Computed values

| Crystal | Space group | Functional | Real dielectric function ε_1(633 nm) | Imaginary part of the dielectric function at 633 nm |
|---|---|---|---|---|
| Al₂AuPtZr₂ | P6̄m2 | r²SCAN | 5.2 | 23 |
| AlIn₂Sr₈ | Immm | r²SCAN | -3.2 | 12 |
| BRh₃Si | P2₁/m | r²SCAN | 1.7 | 17 |
| BaCaAu2Al2 | P-3m1 | r²SCAN | -11 | 19 |